Computed values

Task: estimate the r²SCAN result for Pd6Ag5Al in Cmmm.
Answer: resistivity times mean free path along worst axis 17.7 ×10⁻¹⁶ Ω m²

Task: estimate the LDA result for Cd2HgSe2Te in P3m1.
Answer: volume 29 Å³/atom